Calculated properties

Crystal & Method & Remark & Formation energy per atom (ΔE$_f$) [eV/atom] \\
\hline
a-Si$_{18.5}$La$_{17.8}$O$_{63.7}$ & r2SCAN & a learned potential made the glass & -3.355 \\
amorphous Si51Mg40Ta9 oxide & r2SCAN & a learned potential made the glass & -2.918 \\
a-Si–Sc–O–N (28.9 at.% Si, 7.7 at.% Sc, 51.3 at.% O and 12 at.% N) & r2SCAN & a learned potential made the glass & -2.625 \\
a-GeSbSeS (atomic ratio Ge:Sb:Se:S = 10:25:51.4:13.7) & r²SCAN+D3 & a learned potential made the glass & -0.190 \\